r2SCAN+rVV10 run on Ba₂SrB₂S₆ in C2/m finished: constant-volume heat capacity at 50 K = 86 J/(mol K), constant-volume heat capacity at 100 K = 151 J/(mol K), constant-volume heat capacity at 200 K = 206 J/(mol K), constant-volume heat capacity at 298 K = 231 J/(mol K), constant-volume heat capacity at 600 K = 260 J/(mol K), constant-volume heat capacity at 1000 K = 268 J/(mol K)
r2SCAN run on RbBS₃ in P2₁/c finished: constant-volume heat capacity at 50 K = 35.0 J/(mol K), constant-volume heat capacity at 100 K = 58.0 J/(mol K), constant-volume heat capacity at 200 K = 86.0 J/(mol K), constant-volume heat capacity at 298 K = 101.0 J/(mol K), constant-volume heat capacity at 600 K = 117.0 J/(mol K), constant-volume heat capacity at 1000 K = 122.0 J/(mol K)